| Compound | Space group | Case | Theory | Remark | Mean outward displacement of first-shell atoms from the defect site [Å] | Maximum displacement of a host atom from its unrelaxed position [Å] |
|---|---|---|---|---|---|---|
| Mg5RhCu4 | P4/mmm | Mg_Cu (q = 0) (14-fold site), 40-atom cell | r2SCAN meta-GGA | - | 0.067 | 0.162 |
| Pd4Cu5 | Immm | neutral Cu vacancy (next to 8 Cu and 4 Pd), 27-atom cell | r2SCAN meta-GGA | - | -0.012 | 0.119 |
| La2Au3Zn6 | P31m | V_Au (q = 0), 33-atom cell | r2SCAN meta-GGA | - | -0.068 | 0.203 |
| HfZrSe2Te2 | P3m1 | V_Zr (q = 0) (site 1 of 2), 48-atom cell | rVV10 | doubtful: the cell, or its vacuum, may be too small for this result | 0.096 | 0.409 |
| Mn3TeO8 | C2/m | V_O (q = 0) (site 2 of 3), 36-atom cell | r2SCAN meta-GGA | not the ground state | -0.020 | 0.158 |
| La3SO3 | R-3 | neutral S vacancy, 28-atom cell | r2SCAN meta-GGA | - | -0.012 | 0.025 |
| WMoIr3Co3 | P-6m2 | V_Co (q = 0), 24-atom cell | DFT (PBEsol) | - | -0.001 | 0.064 |
| SrTe2 | Pnma | V_Te (q = 0) (7-fold site), 24-atom cell | r2SCAN meta-GGA | - | -0.024 | 1.142 |